Computed values

compound, symmetry, method, remark, E_form [eV per atom], measured
CsCo2Se3 (cesium cobalt selenide), "Cmcm, #63", r2SCAN+rVV10, -, -0.61, -
SiAs2Te4, "R-3m, #166", rev-vdW-DF2, -, 0.04, -
intermetallic Co2Ag, "I4/mmm, #139", DFT-r2SCAN, doubtful: it includes the strain energy of another functional's geometry, 0.30, -
BaMgGa4, P6/mmm, DFT-r2SCAN, -, -0.38, -
MnInF6 (manganese indium fluoride), "R-3m, #166", optPBE-vdW, -, -2.33, -
Sc3Ni3Li2ZnAl3, "Imm2, #44", DFT-PBEsol, -, -0.47, -
zirconium tritelluride (ZrTe3), "P21/m, #11", optPBE-vdW, -, -0.71, -
cubic uranium nitride, -, vdW-DF2, -, -1.55, formation enthalpy -294.6 kJ/mol (298 K)